First-principles data

Compound & Symmetry & Functional & Remark & Result \\
\hline
hexagonal Sc$_5$Ga$_3$ & P6$_3$/mcm & DFT-r2SCAN & - & volume of the unit cell (Z = 2) 336.4 Å³ \\
trigonal B$_4$P$_2$BiSb & P3m1 & PET-OMAD-S (machine-learned potential) & - & cell volume V 120.6 Å³; number of atoms in the cell 8 \\
trigonal Tl$_3$InSb$_2$Te$_2$Se$_4$ & P$\bar{3}$m1 & r2SCANh & - & unit cell volume 358.7 Å³; number of atoms in the cell 12 \\
cubic La$_3$AlS & Pm$\bar{3}$m & M06-SX & - & unit cell volume 166.2 Å³; number of formula units Z 1; volume per atom 33.23 Å³ \\
orthorhombic Bi1 Co1 O6 Y1 & Pna21, #33 & r2SCAN+U+rVV10 & - & unit-cell volume (36 atoms) 420.5 Å³ \\
cubic NbV$_2$Mo & F$\bar{4}$3m & DFT-HSE06 & - & volume of the unit cell 236.3 Å³; number of atoms in the cell 16; volume per atom 14.77 Å³ \\
trigonal Ti$_3$Te$_2$O$_{12}$ & P$\bar{3}$1c & DFT-r2SCAN & - & conventional cell volume 394.7 Å³; number of atoms in the cell 34 \\
trigonal Ga$_4$Te$_2$SeS & P3m1 & DFT (LDA) & - & volume of the unit cell 205.6 Å³; number of formula units Z 1 \\
trigonal CuCoSe$_2$ & P3m1 & DFT-PBEsol & not the ground state & volume of the conventional unit cell (Z = 1) 78.10 Å³; volume per atom 19.52 Å³ \\
cubic Lu$_3$Ga$_5$O$_{12}$ & Ia$\bar{3}$d & DFT-HSE06 & - & conventional cell volume (Z = 8) 1811 Å³ \\
Zr4Ru & I4/m & DFT-r2SCAN & - & conventional cell volume 207.3 Å³; number of formula units Z 2 \\
hexagonal La$_3$Al & P6$_3$/mmc & DFT-r2SCAN & - & conventional cell volume (Z = 4) 497.1 Å³ \\
tetragonal Ba$_2$YTaO$_6$ & P4/mmm & DFT-PBEsol & - & volume of the unit cell (Z = 1) 149.3 Å³ \\
cubic CaIr$_3$B & Pm$\bar{3}$m & DFT-r2SCAN & - & unit cell volume 73.02 Å³; number of atoms in the cell 5 \\
cubic Pr$_4$MgNi & F$\bar{4}$3m & DFT-r2SCAN & - & unit cell volume (Z = 16) 2822 Å³; volume per atom 29.40 Å³ \\
rhombohedral InGaTeS & R3m & MACE-MPA-0+D3(BJ) (machine-learned potential) & - & unit cell volume (hexagonal axes) 322.8 Å³; number of formula units Z 3 \\